First-principles data

- CaNi$_{2}$ (I4$_{1}$/amd, #141): DFT (r2SCAN) unit cell volume (Z = 4) 212.8 Å³, volume per atom 17.73 Å³
- Ag$_{2}$In$_{2}$SeS$_{3}$ (C2, #5): r2SCAN+rVV10 unit cell volume 400.0 Å³, number of formula units Z 2
- Rb$_{3}$SeF (Pm$\bar{3}$m, #221): DFT (LDA) cell volume V (5 atoms) 141.7 Å³
- CuAl$_{3}$As$_{2}$Se$_{2}$ (P$\bar{4}$m2, #115): PET-OMat-S (machine-learned potential) volume of the conventional unit cell (8 atoms) 182.7 Å³
- Pd$_{4}$CuAl$_{3}$ (P4/mmm, #123): PET-OMAD-S (machine-learned potential) conventional cell volume 110.0 Å³, number of atoms in the cell 8
- MgCuGe$_{3}$As$_{5}$ (P1, #1): DFT (r2SCAN) volume of the conventional unit cell 230.3 Å³, number of atoms in the cell 10
- Ca$_{2}$Au$_{7}$Zn$_{12}$ (P$\bar{6}$, #174): DFT (r2SCAN) unit cell volume 367.3 Å³, number of formula units Z 1, volume per atom 17.49 Å³
- Hf$_{2}$TiPd$_{4}$As$_{4}$ (Pm, #6): DFT (r2SCAN) volume of the unit cell 191.9 Å³, number of formula units Z 1, volume per atom 17.44 Å³